Task: estimate the DFT-HSE06 result for Mg2InSbO6 (space group R3).
Answer: largest eigenvalue of the κl tensor at 300 K (HSE06 + BTE) 11.32 W/m-K

Task: estimate the DFT-HSE06 result for TaSbO4 (space group No. 2) (temperature: 300).
Answer: largest eigenvalue of the κl tensor at 300 K (HSE06 + BTE) 1.59 W/m-K, average lattice thermal conductivity without isotope scattering at 300 K from the Boltzmann transport equation using HSE06 1.44 W/m-K, relative weight of the four-phonon channel in the scattering of phonons that carry heat, from HSE06-based Boltzmann transport at 300 K 28.9 %, phonon mean-free-path at a normalised accumulated thermal conductivity of 0.5 at 300 K (Peierls–Boltzmann equation, HSE06) 6.0 nm, κph(300 K) along a from HSE06 Boltzmann transport calculations 1.37 W/m-K and phononic thermal conductivity κph parallel to the crystallographic b axis at 300 K from the BTE at the HSE06 level 1.53 W/m-K